crystal  symmetry  functional  total magnetic moment [μB/formula unit]
Ta2NiO4Se2  C2/c  r2SCAN meta-GGA  0.00